Q: What does PBEsol+DMFT give for MnOsSi₂ (space group P2₁, monoclinic)?
A: The electronic heat capacity coefficient is 17.920 mJ/(mol K²).

Task: estimate the PBEsol+DMFT result for CoNiP (space group P4/nmm, tetragonal) ((100) biaxial strain, ε = +3%).
Answer: electronic heat capacity coefficient 1.551 mJ/(mol K²)

Task: estimate the PBEsol+DMFT result for MoOBr₂ (space group C2/m, monoclinic).
Answer: electronic heat capacity coefficient 5.328 mJ/(mol K²)

Q: What does PBEsol+DMFT give for Zr₃TiC₂Sn₂ (space group P3m1, trigonal)?
A: The electronic heat capacity coefficient is 10.640 mJ/(mol K²).

Task: estimate the PBEsol+DMFT result for NiSi2P3 (space group Imm2) (+3% uniaxial strain along [100], other dimensions held).
Answer: electronic heat capacity coefficient 4.944 mJ/(mol K²)

Q: What does PBEsol+DMFT give for CoPdNi₄ (space group C2/m, monoclinic) (-3% uniaxial strain parallel to [100])?
A: The electronic heat capacity coefficient is 160.74 mJ/(mol K²).

Task: estimate the PBEsol+DMFT result for TiGeAs (space group I4mm, tetragonal).
Answer: electronic heat capacity coefficient 2.784 mJ/(mol K²)

Task: estimate the PBEsol+DMFT result for CaPd2GeSi (space group I4mm).
Answer: electronic heat capacity coefficient 5.740 mJ/(mol K²)

Task: estimate the PBEsol+DMFT result for LaTiSi (space group P4/nmm, tetragonal).
Answer: electronic heat capacity coefficient 12.987 mJ/(mol K²)

Task: estimate the PBEsol+DMFT result for LaVGeN (space group P4/nmm, tetragonal) (at the lattice parameters of LaNiGeN).
Answer: electronic heat capacity coefficient 6.340 mJ/(mol K²)

Task: estimate the PBEsol+DMFT result for CrFe₅Cu₂ (space group I4/mmm, tetragonal).
Answer: electronic heat capacity coefficient 185.28 mJ/(mol K²)

Task: estimate the PBEsol+DMFT result for SrMo2Ge2C (space group P4/mmm).
Answer: electronic heat capacity coefficient 10.092 mJ/(mol K²)